Simulation summary

TiSnO4 (space group P21212); r²SCAN; total magnetic moment per formula unit: 0.00 μB